Q: What does DFT (LDA) give for neutral antisite silicon on the indium sublattice (Si_{In}) in Cr6InSi (space group Pm-3, No. 200) (32-atom supercell)?
A: The density of states within about 0.4 eV of the Fermi level is 0.745 states/eV per atom.

Q: What does r²SCAN+SOC give for a tin atom occupying an antimony lattice site (Sn_{Sb}) in Ca6NiSb2 (space group P-62m, No. 189) (site fraction 1/12)?
A: The density of states within about 0.4 eV of the Fermi level is 0.574 states/eV per atom.

Q: What does DFT-PBEsol give for Ca3Mg2AgTl6Al3 (space group F222)?
A: The density of states within about 0.4 eV of the Fermi level is 0.311 states/eV per atom.

Q: What does HSE12 give for NbPtSi (space group Pnma, No. 62)?
A: The density of states within about 0.4 eV of the Fermi level is 0.366 states/eV per atom.

Q: What does DFT-PBEsol give for an iron atom occupying a cobalt lattice site (Fe_{Co}) in CoCuIn (space group Cmcm, No. 63) (site fraction 1/8)?
A: The density of states within about 0.4 eV of the Fermi level is 0.792 states/eV per atom, the spin polarisation near the Fermi level is -2.08 %, the net spin moment of the cell is 0.916 μB and the largest spin moment on one atom is 2.472 μB.

Task: estimate the DFT-PBEsol result for Ge substituting for Sn (site 2 of 2) in AgSn4Sb5 (space group I4/mmm) (1 in 20) (remark: doubtful: the cells may differ in a second way, such as a distortion that only some of them made, so their differences needn't come from the stated change).
Answer: density of states within about 0.4 eV of the Fermi level 0.497 states/eV per atom

Task: estimate the DFT-PBEsol result for a sulfur atom occupying a boron lattice site (S_{B}) in Ca3Pd9B2Ge (space group P-3m1, No. 164) (site fraction 1/4).
Answer: density of states within about 0.4 eV of the Fermi level 0.328 states/eV per atom

Q: What does DFT-r2SCAN give for Sr2PtAuGa12 (space group I4/mmm, No. 139) (+1% (100) biaxial strain)?
A: The density of states within about 0.4 eV of the Fermi level is 0.267 states/eV per atom, the energy relative to the unstrained cell is 1.437 meV/atom and the mean in-plane stress, positive in tension is 1.131 GPa.

Q: What does OFR2 give for neutral antisite indium on the gold sublattice (In_{Au}) (11-fold site) in CoPdAu2In (space group P3m1, No. 156) (30-atom supercell)?
A: The density of states within about 0.4 eV of the Fermi level is 0.534 states/eV per atom, the spin polarisation near the Fermi level is 0.59 %, the net spin moment of the cell is 0.105 μB and the largest spin moment on one atom is 2.027 μB.

Q: What does DFT-PBEsol give for Mo4GaTe4Se4 (space group F-43m) (-0.75% biaxial strain in the (001) plane)?
A: The density of states within about 0.4 eV of the Fermi level is 0.605 states/eV per atom, the energy relative to the unstrained cell is 0.855 meV/atom and the mean in-plane stress, positive in tension is -0.837 GPa.

Task: estimate the DFT-r2SCAN result for a cobalt atom occupying a manganese lattice site (Co_{Mn}) (next to 6 Al and 6 Mn) in γ2-Mn5Al8 (space group R3m, No. 160) (site fraction 1/10).
Answer: density of states within about 0.4 eV of the Fermi level 0.492 states/eV per atom, spin polarisation near the Fermi level -25.77 %, net spin moment of the cell 26.4 μB and largest spin moment on one atom 3.396 μB

Task: estimate the DFT-HSE06 result for a neutral Nb vacancy (site 5 of 5) in Nb11W (space group Immm) (36-atom cell).
Answer: density of states within about 0.4 eV of the Fermi level 1.054 states/eV per atom

Q: What does DFT-r2SCAN give for CdHgSnSiBi4 (space group I-4, No. 82)?
A: The density of states within about 0.4 eV of the Fermi level is 0.147 states/eV per atom, the highest zone-centre vibration of the computed cell is 281.4 cm⁻¹ and the energy of mixing from Hg2SnSiBi4 and Cd2SnSiBi4 in the I-4 structure is 1.455 meV/atom.

Q: What does DFT (LDA) give for 1T-TiSe2 (space group P-3m1)?
A: The density of states within about 0.4 eV of the Fermi level is 0.356 states/eV per atom.

Q: What does DFT-PBEsol give for Ta2NbSi2 (space group P4/mbm, No. 127)?
A: The density of states within about 0.4 eV of the Fermi level is 0.556 states/eV per atom, the shear modulus (Hill average) is 120.7 GPa, the Young's modulus (Hill average) is 305.6 GPa, the elastic constant C11 is 371.0 GPa, the elastic constant C12 is 143.6 GPa and the elastic constant C13 is 155.3 GPa.

Q: What does DFT-HSE06 give for a neutral Pd interstitial in Ba2Pd3AuSn4 (space group P-4m2) (30-atom cell)?
A: The density of states within about 0.4 eV of the Fermi level is 0.412 states/eV per atom.

Task: estimate the DFT-PBEsol result for Hf2CoPd (space group Amm2).
Answer: density of states within about 0.4 eV of the Fermi level 0.718 states/eV per atom

Q: What does HSE12 give for Nb9Mo7 (space group Pm-3m, No. 221)?
A: The density of states within about 0.4 eV of the Fermi level is 0.628 states/eV per atom.

Q: What does BEEF-vdW give for La2Ni2GeAs (space group Amm2)?
A: The density of states within about 0.4 eV of the Fermi level is 0.706 states/eV per atom.

Task: estimate the v2-sregTM result for a neutral N vacancy in Mg4In2N (space group I41/amd) (28-atom cell).
Answer: density of states within about 0.4 eV of the Fermi level 0.257 states/eV per atom

Q: What does vdW-DF2 give for Ta5Ga2C3 (space group R-3m, No. 166)?
A: The density of states within about 0.4 eV of the Fermi level is 0.290 states/eV per atom.

Task: estimate the DFT-r2SCAN result for paramontroseite VO2 (space group Pnma, No. 62).
Answer: density of states within about 0.4 eV of the Fermi level 0.415 states/eV per atom, spin polarisation near the Fermi level 99.93 % and largest spin moment on one atom 0.920 μB

Q: What does DFT (LDA) give for a germanium atom occupying a silicon lattice site (Ge_{Si}) in Co2ZrSi2 (space group I4/mmm, No. 139) (site fraction 1/10)?
A: The density of states within about 0.4 eV of the Fermi level is 0.616 states/eV per atom.

Q: What does DFT-PBEsol give for YScZr6Cu4 (space group I4mm, No. 107)?
A: The density of states within about 0.4 eV of the Fermi level is 0.874 states/eV per atom.